First-principles data

[r2SCAN] MgGeO3 in Ibca, No. 73: magnetic moment per formula unit = 0.00 μB
[r2SCAN+rVV10] BiSrNaO3 in Cc, No. 9: magnetic moment per formula unit = 0.00 μB